First-principles data

- Rb2VO8P2 (space group P2_12_12_1): r2SCAN+U Pugh's ductility index (B/G) 1.80, speed of sound (longitudinal) 4.24 km/s, transverse acoustic velocity 2.40 km/s, average sound speed v_avg 2.67 km/s, Debye temperature 314 K, minimum lattice thermal conductivity κ_min 0.79 W m⁻¹ K⁻¹
- Ga2Ag2MgSr (space group P-3m1): LDA electronic density of states near the Fermi level (within about 0.2 eV) 0.412 states/eV per atom
- a-Si0.6Mg0.4O0.73N0.58: r2SCAN with HSE06's shift (remark: a learned potential made the glass) calculated E_g (Tauc) 5.054 eV, n at 633 nm 1.779
- ZrYAs (space group P4/nmm): r2SCAN net magnetization 0.19 μB/atom
- film of Mo2B(001) on Mo(110): r2SCAN+rVV10 work of separation 5.96 J m-2, shortest distance across the interface 2.21 Å, work function of Mo2B minus that of Mo 0.33 eV
- film of Zn(0001) on SnO2(110): r2SCAN+rVV10 shortest distance across the interface 1.95 Å, interfacial dipole -1.78 eV
- L21 InAg2Sc: r2SCAN resistivity ρ at 300 K 20.0 micro-ohm cm
- InP0.244Sb0.756 (space group F-43m), random solid solution: HSE06 calculated band gap in the presence of spin-orbit coupling 0.24 eV, calculated bowing constant of the band gap 1.05 eV